Simulation summary

MnPt9Au2 [No. 123] was studied in revTPSS (remark: another spin order may be lower), where its total spin moment equals 4.70 μB/formula unit.

Cr2AlGaS6 [No. 8] was studied in HSE06 hybrid DFT (remark: another spin order may be lower), where its total magnetization per formula unit equals 6.0 μ_B.

Y7CoS5 [Cmcm] was studied in r2SCAN meta-GGA, where its total magnetic moment per formula unit equals 0.00 μB.

Within r2SCAN meta-GGA, NdBi2O4I [No. 123] (remark: 4f moments left out) is found to have a magnetic moment of 0.00 μB per formula unit.